DFT results

AgTe3I (Pmna) by r2SCAN+rVV10 → m_e*[001] 0.29 m_e, electron m* (∥ b) 0.66 m_e, m_e* along a 2.2 m_e
La2Pd3InAl4 (P-4m2) by r2SCAN meta-GGA → average atomic basin volume of lanthanum from Bader analysis 22.6 Å^3, average atomic basin volume of palladium from Bader analysis 29.5 Å^3, average atomic basin volume of indium from Bader analysis 26.1 Å^3, average atomic basin volume of aluminum from Bader analysis 11.6 Å^3
MgSeO4 (magnesium selenate) (Cmcm), magnesium-site copper by r2SCAN with HSE06 band edges → number of unpaired electrons per defect of charge +1 2, number of unpaired electrons per defect of charge 0 1, number of unpaired electrons per defect of charge -1 0.00
Sc2Zn3Al3 (Pm) by r2SCAN meta-GGA → width of the hyperbolic frequency range 0.00 eV, mean imaginary part of the interband dielectric function from 800 to 2500 nm 36
(121)-oriented NiPt4 surface (I4/m), NiPt4 termination above NiPt4 by r2SCAN meta-GGA → outward relaxation of surface Pt atoms relative to the slab center 0.00 angstrom, outward relaxation of surface Ni atoms relative to the slab center -0.04 angstrom
skutterudite iridium triphosphide by r2SCAN meta-GGA → B/G 1.44, speed of longitudinal sound waves 6.97 km/s, v_t 4.19 km/s, average sound velocity 4.63 km/s, Debye characteristic temperature 544 K, lower limit of lattice thermal conductivity 1.3 W/m-K
BiP3O9 (bismuth metaphosphate) (P21/c) by r2SCAN meta-GGA → specific isochoric heat capacity c_v at T = 298 K 0.463 J g⁻¹ K⁻¹
(210)-oriented Zr3Ga2 surface (P4/mbm) by r2SCAN meta-GGA → surface energy σ 1.98 J/m2
LuBi(BO3)2 (R-3) by r2SCAN meta-GGA → bulk modulus B_0 144 GPa
Sc3Hf2TiN6 (C2/m) by r2SCAN meta-GGA → N 2p electron count per atom (filled states) 4.2, DOS-weighted average of E − E_F over occupied N 2p states -4.86 eV
BaCuSb (P63/mmc) by r2SCAN+rVV10 → Ba 5d partial density of states at the Fermi level per eV per Ba atom 0.11, Cu 3d partial density of states at the Fermi level per eV per Cu atom 0.010, Sb 5s partial density of states at the Fermi level per eV per Sb atom 0.00, Sb 5p partial density of states at the Fermi level per eV per Sb atom 0.036
Sr2EuV2O8 (R-3m) by r2SCAN meta-GGA → distance to the convex hull 16 meV/atom, cohesion energy 6.02 eV per atom, density ρ 5.10 g/cm^3